Calculated properties

r2SCAN+rVV10 run on Rb2Pr2PaSe6 [#12] finished: electron effective mass = 1.60 m_0